DFT results

Q: What does DFT-PBE give for Ge2Sb2Te5 [Cm]?
A: The volume of the unit cell is 585.2 Å³ and the number of atoms in the cell is 18.

Task: estimate the DFT-r2SCAN result for Ru₂CoNi₂Al₅ [P4mm].
Answer: volume of the unit cell (10 atoms) 123.3 Å³ and volume per atom 12.33 Å³

Task: estimate the DFT (LDA) result for MgCd₂Zn₃Se₆ [P31m].
Answer: volume of the unit cell 287.2 Å³ and number of atoms in the cell 12

Q: What does DFT-PBE give for LaPd₅ [P6/mmm]?
A: The volume of the unit cell (6 atoms) is 113.2 Å³.

Q: What does LDA+U give for SrPbF₆ [R3̄m]?
A: The volume of the unit cell (hexagonal axes, Z = 3) is 327.1 Å³.

Task: estimate the r2SCAN+rVV10 result for MgSb4Te7 [P-3m1].
Answer: volume of the unit cell 383.6 Å³, number of formula units Z 1 and volume per atom 31.97 Å³

Task: estimate the optB88-vdW result for Nb₂Ni₃Co [R3̄m].
Answer: volume of the unit cell (hexagonal axes, Z = 3) 232.8 Å³ and volume per atom 12.93 Å³

Q: What does DFT-r2SCAN give for Sn₃Ge₃N₈ [R3̄m]?
A: The volume of the unit cell (hexagonal axes, 42 atoms) is 485.2 Å³.

Task: estimate the DFT-r2SCAN result for OII-HfO₂.
Answer: volume of the unit cell 118.8 Å³ and number of formula units Z 4

Task: estimate the DFT-PBEsol result for cubic perovskite CsCdF₃ [Pm3̄m].
Answer: volume of the unit cell (5 atoms) 90.68 Å³

Q: What does r2SCAN+SOC give for Cs₂K₂Cu₃Ag [Pmm2]?
A: The volume of the unit cell is 296.6 Å³ and the number of formula units Z is 1.

Task: estimate the DFT-r2SCAN result for Li5(O2)F3 [P-6m2].
Answer: volume of the unit cell (Z = 1) 81.60 Å³

Q: What does r2SCAN+U give for KNbWO₆ [Ima2]?
A: The volume of the unit cell (36 atoms) is 568.4 Å³.

Q: What does DFT-r2SCAN give for Mg₂SiO₄ [C2/m]?
A: The volume of the unit cell is 126.9 Å³ and the number of formula units Z is 2.

Q: What does r2SCAN+rVV10 give for Li₂Mg₅In₂O₉ [Cm]?
A: The volume of the unit cell (Z = 2) is 353.2 Å³.

Q: What does r2SCAN+rVV10 give for BaSn₂Cl₆ [C2/m]?
A: The volume of the unit cell (Z = 2) is 536.9 Å³ and the volume per atom is 29.83 Å³.